r2SCAN run on Mg₈Ru (space group I4/mmm) finished: states at the Fermi level per eV per atom of its element (Ru 4d) = 0.56
r²SCAN+rVV10 run on NbPdTe₂ (space group P2₁/c) finished: nearest neighbours (Pd–Te) = 2.62 Å, nearest neighbours (Nb–Te) = 2.80 Å
r2SCAN run on F₂OSb₂Sr₂Ti₂ (space group I4/mmm), strontium 3d core state, reference: strontium, in space group 225 finished: binding energy from the Fermi level = 134.10 eV, binding energy shift = -0.10 eV, initial state part of the shift = -1.14 eV, screening part of the shift = 1.04 eV
r2SCAN run on O₆Sr₂TiZr (space group Pm) (remark: without LO-TO splitting) finished: highest zone-center phonon frequency = 834 cm⁻¹
r2SCAN run on CoPdGe2 (space group Pmc21) finished: electrons per atom (filled shells, Ge 4p) = 2.7, band centre from the Fermi level (filled shells, Ge 4p) = -3.86 eV
r2SCAN run on LaAgW₂O₈ (silver lanthanum double tungstate) (space group P-1) finished: mean Bader basin volume (Ag) = 18.8 Å³, mean Bader basin volume (La) = 18.6 Å³, mean Bader basin volume (W) = 9.3 Å³, mean Bader basin volume (O) = 13.7 Å³
r2SCAN run on CoCuGa₄Sc₂ (space group Amm2) (remark: metallic, and in good metals electrons carry most of the heat) finished: bulk over shear modulus = 1.72, longitudinal sound speed = 5.57 km/s, transverse sound speed = 3.19 km/s, mean sound speed = 3.55 km/s, Debye temperature = 423 K, minimum lattice thermal conductivity = 1.1 W/(m K)
PBEsol run on MoTa₄ (0001) (space group R-3m), 14.1 Å thick finished: density of states within about 0.2 eV of the Fermi level = 1.214 states/eV per atom
r2SCAN run on BCo₆Sc₂ (space group I4/mmm) finished: bulk modulus = 157 GPa
r2SCAN run on NbCd3 (space group Pm-3m) finished: formation energy = 0.10 eV per atom
r2SCAN run on Al₃Si₂Y₂ (space group C2/m) finished: bulk modulus = 92 GPa
r2SCAN run on AgBr₂F₄Pt (space group C2/m) finished: calculated band gap with spin-orbit coupling = 0.00 eV
PBEsol run on CN₄Si₂ (space group Aea2), -1.2% uniaxial deformation along [100] finished: lowest optical phonon at the zone centre (negative if imaginary) = 93.49 cm⁻¹
HSE06 run on BaSe₄SrTi (space group P2₁/m) finished: electronic permittivity = 5.41, refractive index = 2.33, birefringence = 0.084, reflectance below the gap = 0.159, electronic polarisability = 29.7 Å³ per formula unit
r2SCAN run on IrPt₂Sb₆ (space group P-31m), Mössbauer signal from 121Sb nuclei finished: isomer shift against InSb (Sb) = -0.30 mm/s, quadrupole coupling (Sb) = -6.47 mm/s, field gradient Vzz (Sb) = 14.8 ×10²¹ V/m², field gradient's asymmetry (Sb) = 0.38
HSE06 run on As₂La₆Se₃Te (space group C2/m) finished: calculated band gap with spin-orbit coupling = 0.00 eV
r²SCAN+rVV10 run on C10H4S4 (space group C2221) finished: energy above hull = 250 meV/atom, cohesive energy = 5.31 eV/atom, density = 1.80 g/cm³
r2SCAN run on Ca2MgAsP (space group Cmc21) (remark: without LO-TO splitting) finished: highest zone-center phonon frequency = 351 cm⁻¹
r²SCAN+rVV10 with HSE06 band edges run on film of LaYO₃(100) [Pnma] on CuAlTe₂(110) [I-42d] finished: valence offset (film less substrate) = -2.63 eV, conduction offset (film less substrate) = 1.61 eV
PBE0 run on cubic scandium sesquioxide, Zr_Sc-Zr_Sc associate finished: metastable transition level above valence band (+2/+1) = 5.15 eV, metastable transition level above valence band (+1/0) = 5.09 eV
r2SCAN run on AgCs₂F₄Li (space group I-4) finished: electron density of states mass = 0.60 m_e, effective density of conduction states at 300 K = 1.2e+19 per cm³, distance to the next conduction band = 2.54 eV, hole density of states mass = 28 m_e, effective density of valence states at 300 K = 3.6e+21 per cm³, distance to the next valence band = 0.73 eV
r2SCAN run on AlAs₃GaIn₂P (space group Cm), +2% biaxial (001) strain at constant perpendicular cell length finished: lowest optical phonon at the zone centre (negative if imaginary) = 56.43 cm⁻¹
r2SCAN run on Fe₃PtRh₂ (space group P4/mmm) finished: shear modulus = 92.1 GPa, Young's modulus = 242 GPa, Poisson ratio = 0.31, density = 11.7 g/cm³, hydrostatic bulk modulus = 213 GPa, universal anisotropy index = 1.5
LDA run on C7H5P (space group Pc), on the lattice of C7H5As (remark: doubtful) finished: hole mass (harmonic mean over directions) = 3.874 m_e
r2SCAN run on Al₃Cs₂F₁₂Na (space group R-3m) finished: electrons per atom (filled shells, Cs 5p) = 5.9, band centre from the valence band top (filled shells, Cs 5p) = -4.22 eV, electrons per atom (filled shells, Al 3p) = 0.5, band centre from the valence band top (filled shells, Al 3p) = -3.54 eV, electrons per atom (filled shells, F 2p) = 5.7, band centre from the valence band top (filled shells, F 2p) = -1.71 eV
r2SCAN run on Ni₂RhRu (space group I-4m2) finished: net magnetic moment = 0.00 μB per atom
r²SCAN with spin–orbit coupling run on LaLiMo₂O₈ (space group I-4) finished: valence spin splitting = 0.00 meV, conduction spin splitting = 0.00 meV
r2SCAN run on La₅Si₃ (space group I4/mcm), V_Si (q = 0) defect, Si-rich environment, lattice site 8h, frac. coords 0.39 0.89 0 finished: unrelaxed formation energy = 2.75 eV, change of net moment = -0.5 μB
PBE0 run on baddeleyite-type hafnium(IV) oxide, C_O-F_O associate finished: transition level above valence band (+4/+2) = 2.96 eV, transition level above valence band (+2/-1) = 3.12 eV
r²SCAN+rVV10 with HSE06 band edges run on ordered Mg₀.₈Zn₀.₂Se (space group R3m), Mgᵢ defect, at the chemical potential limit most favorable to the defect (remark: further charges may be stable) finished: formation energy with Fermi level at valence band top (charge +2) = -1.81 eV
r2SCAN run on EuPb (space group P4/mmm) finished: electrons per atom (filled shells, Eu 5d) = 1.5, band centre from the Fermi level (filled shells, Eu 5d) = -2.64 eV, electrons per atom (filled shells, Eu 4f) = 6.9, band centre from the Fermi level (filled shells, Eu 4f) = -0.52 eV, electrons per atom (filled shells, Pb 6s) = 1.5, band centre from the Fermi level (filled shells, Pb 6s) = -8.52 eV
r²SCAN+rVV10 with HSE06 band edges run on film of RhF₃(0001) [R-3c] on BN(0001) [P6₃/mmc] finished: valence offset (film less substrate) = 1.28 eV, conduction offset (film less substrate) = -1.04 eV